Calculated properties

Formula, Space group, Functional, Result
MoMn₄OsZn₂C(1 1 2) surface, No. 47, DFT (r2SCAN), surface energy γ 2.04 J/m²
MgCd₂(PO₄)₂, No. 2, DFT (r2SCAN), V_zz at the Mg nucleus 5.40 ×10²¹ V/m²; Mg-site field-gradient asymmetry parameter 0.13; Mg quadrupolar coupling constant C_Q (absolute value) 26.0 MHz; highest ν_NQR(Mg) 7.77 MHz; V_zz at the Cd nucleus -7.07 ×10²¹ V/m²; Cd-site field-gradient asymmetry parameter 0.89
TlCuF₃, No. 140, DFT (r2SCAN), hole eff. mass (ab plane) 6.7 m_0; hole effective mass along c 7.0 m_0
Ruddlesden-Popper Ca₄Ti₃O₁₀, -, DFT (r2SCAN), m_h* (∥ a) 3.8 m_0; hole effective mass along [010] 5.4 m_0; hole effective mass along c 45 m_0